- Zn3In3AsP2Te3 (Cm): hybrid DFT (HSE06) cell volume V (24 atoms) 666.1 Å³
- Mg2PtCu (Pmmm): DFT (r2SCAN) cell volume V (Z = 1) 61.52 Å³, volume per atom 15.38 Å³
- Hf4Zr2FeAs2 (Amm2): mBEEF cell volume V 330.1 Å³, number of formula units Z 2
- B4H4S6 (P1): r²SCAN+D4 cell volume V (14 atoms) 262.1 Å³, volume per atom 18.72 Å³
- TaRuP<sub>2</sub> (Pmm2, orthorhombic): PET-MAD-S 1.6 (machine-learned potential) cell volume V 58.34 Å³, number of formula units Z 1, volume per atom 14.59 Å³
- ordered YTe<sub>0.25</sub>Se<sub>0.75</sub>At (Cm, monoclinic): rVV10 cell volume V (24 atoms) 871.3 Å³, volume per atom 36.30 Å³
- KLaNb<sub>2</sub>O<sub>6</sub> (P4/mmm, tetragonal): DFT (r2SCAN) cell volume V 131.2 Å³, number of formula units Z 1, volume per atom 13.12 Å³
- Ba<sub>2</sub>NbSnO<sub>6</sub> (P4/mmm, tetragonal): DFT (PBE) cell volume V 154.6 Å³, number of formula units Z 1
- NbAs (I41md): DFT (PBEsol) cell volume V (Z = 4) 137.2 Å³, volume per atom 17.14 Å³
- KMgHF<sub>2</sub> (P4/mmm, tetragonal): r²SCAN+rVV10 cell volume V (Z = 1) 62.30 Å³
- BaSrZr2O6 (Pmm2): rigid-ion Morse (force field) (remark: doubtful) cell volume V 145.8 Å³, number of formula units Z 1
- BaSrZr2S6 (P-6m2): DFT (PBE) cell volume V 253.6 Å³, number of formula units Z 1, volume per atom 25.36 Å³
- ordered Zn<sub>0.2</sub>Cd<sub>0.8</sub>S<sub>0.6</sub>Se<sub>0.4</sub> (Immm, orthorhombic): MACE-MPA-0 (machine-learned potential) cell volume V (20 atoms) 423.6 Å³
- WHf<sub>3</sub>Te<sub>8</sub> (P-6m2, hexagonal): r²SCAN+rVV10 cell volume V (12 atoms) 354.4 Å³
- cubic gallium nitride: DFT (PBEsol) cell volume V (8 atoms) 90.92 Å³
- Hf<sub>3</sub>Ti<sub>2</sub>B<sub>8</sub>N (P-6m2, hexagonal): DFT (r2SCAN) cell volume V (14 atoms) 134.4 Å³